compound & symmetry & functional & remark & result \\
\hline
Dy2RePt3Si4 & P-4m2 & DFT-PBEsol & - & mass per unit volume 11.89 g/cm3; average nearest-neighbor distance 2.562 Å; a-axis length 4.154 Å; lattice constant c 9.785 Å; mean distance d$_{avg}$ of the 16 nearest atoms from the Dy site 3.191 Å \\
melt-quenched amorphous Sn$_{0.58}$In$_{0.42}$O$_{1.79}$ & - & r²SCAN+rVV10 & a learned potential made the glass & dens. 6.63 g/cm3 \\
Sr$_{3}$PuO$_{6}$ & R$\bar{3}$ & DFT-r2SCAN & - & mass per unit volume 5.79 g/cm3; energy above the convex hull of competing phases -20 meV/atom; E$_{coh}$ 5.64 eV/atom \\
LiSrGa$_{2}$AlN$_{4}$ & P4$_{2}$/m & r²SCAN+rVV10 & - & mass per unit volume 4.91 g/cm3; energy above the convex hull of competing phases 16 meV/atom; E$_{coh}$ 4.58 eV/atom \\
KBi2 & P4/nmm & r²SCAN+rVV10 & - & mass per unit volume 6.01 g/cm3; E$_{coh}$ 2.25 eV/atom; N(E$_{F}$) 0.29 per eV per atom \\
GaMo$_{3}$O$_{6}$ & P1 & DFT-r2SCAN & - & mass per unit volume 6.28 g/cm3; energy above the convex hull of competing phases 70 meV/atom; E$_{coh}$ 5.56 eV/atom; N(E$_{F}$) 0.10 per eV per atom \\
CrV3P4 & Pm & DFT-PBEsol & - & mass per unit volume 5.404 g/cm3; average nearest-neighbor distance 2.313 Å; a-axis length 5.393 Å; lattice constant b 3.091 Å; lattice constant c 6.059 Å; angle between the a and c axes of the conventional cell 90.27 ° \\
melt-quenched amorphous SnO$_{2}$-GeO$_{2}$-In$_{2}$O$_{3}$ (29 mol% GeO$_{2}$ and 3.6 mol% In$_{2}$O$_{3}$, balance SnO$_{2}$) & - & r²SCAN+rVV10 & a learned potential made the glass & mass density ρ$_{m}$ 6.023 g/cm3; Young's modulus 106.919 GPa; average coordination number of the cations 5.483; mean bond distance 2.014 Å; formation energy per atom (E$_{form}$) -1.713 eV/atom \\